Simulation summary

ordered Si0.5Ge0.375Sn0.125 in Pmm2, orthorhombic
functional: r2SCAN meta-GGA
remark: without LO-TO splitting
highest optical phonon frequency at Γ: 405 1/cm

KNbO3/LaAl0.25Sc0.75O3 on LaAl0.25Sc0.75O3(001)
functional: a dielectric-dependent hybrid+SOC
VBO (KNbO3 relative to LaAl0.25Sc0.75O3): 0.110 eV
calculated bandgap of KNbO3: 2.904 eV
calculated bandgap of LaAl0.25Sc0.75O3: 6.285 eV

Cu6OF11 in P1, triclinic
functional: r2SCAN meta-GGA
net magnetic moment μ: 0.06 μB per atom

La5Si2As2 in Cmce
functional: r2SCAN+rVV10
saturation magnetization: 0.053 T
spin polarization at the Fermi level: -4 %

yttrium sesquitelluride (Y2Te3) in C2/c, monoclinic
functional: r2SCAN+rVV10
splitting of the top two valence bands: 0.00 eV

MnAlCl6 (manganese aluminum chloride) in C2, monoclinic
functional: r2SCAN+U+rVV10 shifted to the HSE06 gap
calculated absorption onset energy minus bandgap: 0.14 eV
direct optical absorption onset E_onset at 10 μm⁻¹: 2.48 eV
direct optical absorption coefficient α at λ = 589 nm: 0.00 per μm
theoretical maximum power conversion efficiency of a 0.5 μm thick solar cell from direct absorption: 17.9 %

Rh2IrPd intermetallic in R-3m, rhombohedral
functional: r2SCAN meta-GGA
Re(ε) at 633 nm: -32
ε2 at 633 nm: 32

Er3Pt intermetallic in Pnma, orthorhombic
functional: r2SCAN meta-GGA
density of states at the Fermi level: 0.92 per eV per atom

HgBi2 in P-3m1, (01-12) surface
functional: r2SCAN+rVV10
remark: perhaps lowered by a distortion
surface energy: 0.44 J m-2

BaIr4Bi12 intermetallic in Im-3, cubic
functional: r2SCAN+rVV10
CIE L*: 81
color coordinate a*: -1
yellowness (b*): 0.00
CIELAB chroma C*: 1

NaAgCaF4 in Imma
functional: r2SCAN meta-GGA
first-neighbor distance r(Ca–F): 2.22 Å
first-neighbor distance r(Na–F): 2.25 Å
first-neighbor distance r(Ag–F): 2.28 Å

Ag2Au intermetallic in Cmcm, orthorhombic
functional: r2SCAN meta-GGA
imaginary part of the interband dielectric function at 3 eV: 5.0
imaginary part of the interband dielectric function at 5 eV: 4.0

Ag2FeB2O6 in P-1, triclinic
functional: HSE06 hybrid DFT
calculated smallest direct gap: 0.74 eV

Y4N3S in P6_3/mmc, hexagonal
functional: r2SCAN meta-GGA
wavelength of the reflectance dip: 590 nm
R at the reflectance dip: 5 %

Ti3AlC (titanium aluminum carbide) in R-3m, rhombohedral, S_C defect, 1 in 7
functional: HSE06 hybrid DFT
N(E) within ~0.4 eV of EF: 0.528 states/eV per atom

CrZn5 intermetallic in Cmmm, orthorhombic
functional: r2SCAN meta-GGA
elastic shear modulus: 43.7 GPa
Young's modulus E: 113 GPa
Poisson's coefficient ν: 0.30
crystal density: 7.40 g cm⁻³
bulk modulus of elasticity: 93.4 GPa
elastic anisotropy index Aᵁ: 0.40